First-principles data

Compound; Case; Method; Interlayer binding energy of the bilayer [J m⁻²]
Bi2Se2Te; freestanding sheet, bilayer, 0° twist, Se atop Bi; PET-OMat-S+D3(BJ) (machine-learned potential); 0.323
InSe; sheet, two layers, turned 180°, Se over a hollow; PBE+D3(BJ); 0.300
Ga2SeS; freestanding sheet, bilayer, 0° twist, S atop Ga; DFT (LDA); 0.144
CdCl2; freestanding sheet, bilayer, 180° twist, Cl above subsurface Cl; PBE+D3(BJ); 0.182